First-principles data

Q: What does DFT-r2SCAN give for Sn2MgLa [P4/mmm]?
A: The average QTAIM atomic volume of La is 24.0 Å^3, the average QTAIM atomic volume of Mg is 10.3 Å^3 and the average QTAIM atomic volume of Sn is 36.8 Å^3.